DFT results

AgScCr2O8 [I-4m2]; r2SCAN with spin–orbit coupling (remark: The undoped crystal's own electrons and holes change the coefficient by 10 μV/K or more up to 10¹⁸ per cm³ at 600 K and up to 10¹⁹ at 900 K, and the second set's often at heavier doping and lower temperature too. Those values, of which some even have their sign reversed, hang on the gap, and on giving electrons and holes the same relaxation time. r2SCAN usually makes a gap too narrow. HSE06 gives these bands a gap of 1.73 eV); undoped Seebeck coefficient with scattering by density of states (600 K) -582 μV/K; undoped Seebeck coefficient with scattering by density of states (900 K) -418 μV/K
RhNi₄Nb [F4̄3m]; r2SCAN meta-GGA; states at the Fermi level 0.61 per eV per atom
AlZn₆Mn₂ [Fmmm]; r2SCAN meta-GGA; net moment 0.00 μB per atom
Au₆Pd₅ [Cmmm]; r2SCAN meta-GGA; mean Bader charge (Pd) 0.11 e; mean Bader charge (Au) -0.09 e
Mn₇EuO₁₂ [Im3̄]; r2SCAN+U; colour CIELAB (L*) 43; colour CIELAB (a*) -1; colour CIELAB (b*) -1; colour CIELAB (C*) 2
HgCu₂SiS₄ [I4̄2m], temperature: 600, bands: hse06, doping: 19; r2SCAN's bands fitted to HSE06's (with spin-orbit coupling); band gap of the bands used, in HSE06 with spin-orbit coupling, negative for an overlap 1.56 eV
double perovskite RuHoBa₂O₆; r2SCAN meta-GGA; vibrational free energy (50 K) 54 meV/atom; vibrational free energy (100 K) 51 meV/atom; vibrational free energy (200 K) 38 meV/atom; vibrational free energy (298 K) 16 meV/atom; vibrational free energy (600 K) -88 meV/atom; vibrational free energy (1000 K) -284 meV/atom
GaHg₃Br [C2]; r2SCAN+rVV10; field gradient Vzz (Ga) -8.22 ×10²¹ V/m²; field gradient's asymmetry (Ga) 0.50; quadrupole coupling size (Ga) 34.0 MHz; highest NQR line (Ga) 17.7 MHz; field gradient Vzz (Br) 20.0 ×10²¹ V/m²; field gradient's asymmetry (Br) 0.37
Ge5TeSe4 [C2/m]; r2SCAN meta-GGA; nearest neighbours (Ge–Se) 2.69 Å; nearest neighbours (Ge–Te) 2.91 Å
Sc₂Mn₂Se₅ [P1̄]; r2SCAN+rVV10; volume 22.1 Å³ per atom
Ba4P2I [R-3m]; r2SCAN+rVV10; cohesive energy 3.91 eV/atom; density 3.93 g/cm³; formation energy with spin-orbit coupling -1.410 eV/atom
TaMn [Pm-3m], (110) surface, 12.8 Å film; MACE-MPA-0 (machine-learned potential); surface energy 2.51 J/m²
ZrGeTeSe₃ [Cmc2₁]; HSE06 hybrid DFT; theoretical band gap 0.94 eV
BiSrO₂Br [Cmcm]; r2SCAN meta-GGA; mean electron mass 0.64 electron masses
SnCr₂CsO₈ [C2/m]; r2SCAN+U; energy of formation -1.84 eV per atom
GaPdRhNi [F4̄3m]; PBEsol+DMFT; largest lasting moment of a d shell in the paramagnet 0.751 μB; largest instantaneous moment of a d shell 1.167 μB
2H-Ge, Cu in an interstitial position, at the chemical potential limit most favorable to the defect; r2SCAN with HSE06 band edges; formation energy with Fermi level at valence band top (charge +1) 1.71 eV; formation energy with Fermi level at valence band top (charge 0) 2.09 eV; formation energy with Fermi level at valence band top (charge -1) 2.96 eV
VLiS₂ [R3m]; HSE06 hybrid DFT; theoretical band gap 1.57 eV
shcherbinaite (V₂O₅); r2SCAN+rVV10; mean Bader charge (V) 2.32 e; mean Bader charge (O) -0.93 e
Ca2Sb2O7 [Fd-3m]; r2SCAN meta-GGA; static permittivity 11.9
olivine-type GaYCaO₄ [Pnma]; r2SCAN meta-GGA; energy above hull 0.0 meV/atom; cohesive energy 6.02 eV/atom; density 4.43 g/cm³
CuAgS [Cmcm], interstitial S, at the chemical potential limit most favorable to the defect; r2SCAN with HSE06 band edges (remark: further charges may be stable); formation energy with Fermi level at valence band top (charge 0) 1.26 eV; formation energy with Fermi level at valence band top (charge -1) 2.47 eV; formation energy with Fermi level at valence band top (charge -2) 2.80 eV
FeNb₂Si₂ [C2/m]; r2SCAN meta-GGA (remark: metallic, and in good metals electrons carry most of the heat); bulk over shear modulus 1.63; longitudinal sound speed 7.08 km/s; transverse sound speed 4.11 km/s; mean sound speed 4.56 km/s; Debye temperature 560 K; minimum lattice thermal conductivity 1.4 W/(m K)
AgYBaSe₃ [Cmcm]; r2SCAN+rVV10; electron density of states mass 0.74 m_e; effective density of conduction states at 300 K 1.6e+19 per cm³; distance to the next conduction band 0.31 eV; hole mass 0.65 m_e; hole density of states mass 0.71 m_e; effective density of valence states at 300 K 1.5e+19 per cm³